DFT results

| compound | symmetry | method | Ce–I nearest-neighbor distance [Å] | Ba–I nearest-neighbor distance [Å] |
|---|---|---|---|---|
| BaCeI4 | C2/c | r2SCAN+U | 3.37 | 3.52 |